Simulation summary

Rb2ICl (Amm2) by r²SCAN -> volume of the unit cell 1035 Å³, number of formula units Z 6, volume per atom 43.13 Å³
CuCo3Al2 (P4/mmm) by GGA-PBEsol -> volume of the unit cell (6 atoms) 66.62 Å³
Cd5HgSTe5 (Pmm2) by r²SCAN -> volume of the unit cell (12 atoms) 401.8 Å³
YFe2AsN (Cmcm) by r²SCAN -> volume of the unit cell (Z = 4) 281.4 Å³, volume per atom 14.07 Å³
Ac2AlInTe4 (Pm) by PET-OMat-S (machine-learned potential) -> volume of the unit cell (8 atoms) 264.9 Å³, volume per atom 33.12 Å³
Cr2CoGe (F-43m) by r²SCAN -> volume of the unit cell (Z = 4) 201.4 Å³, volume per atom 12.59 Å³
Ca4ZnAg (I422) by GGA-PBEsol -> volume of the unit cell 357.0 Å³, number of atoms in the cell 12
In3PAs2 (I-4m2) by r²SCAN -> volume of the unit cell 329.9 Å³, number of atoms in the cell 12
Ni12AlSi3 (P4/mmm) by GGA-PBEsol -> volume of the unit cell (16 atoms) 167.9 Å³
Mg4SiGe3 (Amm2) by GGA-PBEsol -> volume of the unit cell (16 atoms) 306.2 Å³, volume per atom 19.14 Å³
Ti2TaRu (Ama2) by r²SCAN -> volume of the unit cell 258.3 Å³, number of formula units Z 4
Na8SF6 (R-3) by GGA-PBEsol -> volume of the unit cell (hexagonal axes, Z = 3) 710.1 Å³, volume per atom 15.78 Å³
scandium niobate (C2/c) by r2SCAN+D3(BJ)-ATM -> volume of the unit cell (24 atoms) 261.2 Å³, volume per atom 10.88 Å³
Zr2TaSe4STe (Cm) by HSE06+D3(BJ) -> volume of the unit cell (Z = 2) 412.2 Å³
FrPtClF5 (Cm) by r2SCAN-L -> volume of the unit cell 324.8 Å³, number of formula units Z 2, volume per atom 20.30 Å³
InAl5As3Bi3 (P3m1) by GGA-PBEsol -> volume of the unit cell (Z = 1) 337.4 Å³